Compound & Symmetry & System & Theory & Result \\
\hline
NiCu$_2$ & I4/mmm & uniaxial strain ε = -2.4% along [110] & MEAM (force field) & frequency of the lowest Γ-point optical mode (negative values denote imaginary frequencies) 129.5 cm⁻¹ \\
RbCdIrBr$_4$Cl$_2$ & C2 & - & PBEsol & frequency of the lowest Γ-point optical mode (negative values denote imaginary frequencies) 32.98 cm⁻¹; orientationally averaged electronic relative permittivity ε$_r$,∞ 3.593; polarization-averaged long-wavelength refractive index 1.895 \\